Simulation summary

formula & symmetry & theory & result \\
\hline
Yb$_3$Rh$_3$Ga$_8$ & Immm, no. 71 & r²SCAN & real permittivity ε′ at 633 nm -1.9; Im(ε) at 633 nm 18 \\
Sc$_3$NSe & Cmcm, no. 63 & r²SCAN & electronic density of states at the Fermi level N(E$_F$) 0.57 per eV per atom \\